orthorhombic Pb$_2$SbTaO$_6$ (space group Amm2); MACE-MPA-0 (machine-learned potential) (remark: doubtful: it relaxed to a cell whose proportions differ from the given one's by over 8%); volume of the conventional unit cell 350.5 Å³; number of atoms in the cell 20